{"formula": "SnCr₃Na₃Se₈", "sg": "R-3m, No. 166", "xc": "r2SCAN shifted to the HSE06 gap", "refractive index at long wavelengths": 2.86, "electronic permittivity": 8.17, "refractive index at 589 nm": 3.42, "birefringence at long wavelengths": 0.432, "birefringence at 589 nm": 0.534, "onset of direct absorption at 1 per μm [eV]": 0.85}
{"formula": "Cu4NiSi2S7", "sg": "P1", "xc": "r2SCAN shifted to the HSE06 gap", "refractive index at long wavelengths": 2.88, "electronic permittivity": 8.29, "refractive index at 589 nm": 3.49, "birefringence at long wavelengths": 0.101, "birefringence at 589 nm": 0.692, "onset of direct absorption at 1 per μm [eV]": 1.61}
{"formula": "PdNiTlF₅", "sg": "Imma, No. 74", "xc": "r2SCAN+U shifted to the HSE06 gap", "refractive index at long wavelengths": 1.77, "electronic permittivity": 3.13, "refractive index at 589 nm": 1.81, "birefringence at long wavelengths": 0.048, "birefringence at 589 nm": 0.056, "onset of direct absorption at 1 per μm [eV]": 2.72}
{"formula": "Ta₄InBi₃O₁₆", "sg": "P1, No. 1", "xc": "r2SCAN shifted to the HSE06 gap", "refractive index at long wavelengths": 2.26, "electronic permittivity": 5.12, "refractive index at 589 nm": 2.34, "birefringence at long wavelengths": 0.062, "birefringence at 589 nm": 0.067, "Abbe number": 24}
{"formula": "CoSc2SnO6", "sg": "R3", "xc": "r2SCAN+U shifted to the HSE06 gap", "refractive index at long wavelengths": 2.02, "electronic permittivity": 4.09, "refractive index at 589 nm": 2.07, "birefringence at long wavelengths": 0.047, "birefringence at 589 nm": 0.050, "Abbe number": 32}
{"formula": "YPSe2S2", "sg": "P-1", "xc": "r2SCAN+rVV10 shifted to the HSE06 gap", "refractive index at long wavelengths": 2.38, "electronic permittivity": 5.69, "refractive index at 589 nm": 2.53, "birefringence at long wavelengths": 0.191, "birefringence at 589 nm": 0.223, "onset of direct absorption at 1 per μm [eV]": 2.51}
{"formula": "Ba2CaAg2CuF14", "sg": "C2/c", "xc": "r2SCAN shifted to the HSE06 gap", "refractive index at long wavelengths": 2.66, "electronic permittivity": 7.09, "refractive index at 589 nm": 1.91, "birefringence at long wavelengths": 1.291, "birefringence at 589 nm": 0.183, "onset of direct absorption at 1 per μm [eV]": 0.90}
{"formula": "Re₂LiCsO₈", "sg": "P-3m1, No. 164", "xc": "r2SCAN shifted to the HSE06 gap", "refractive index at long wavelengths": 1.77, "electronic permittivity": 3.12, "refractive index at 589 nm": 1.80, "birefringence at long wavelengths": 0.011, "birefringence at 589 nm": 0.012, "Abbe number": 32}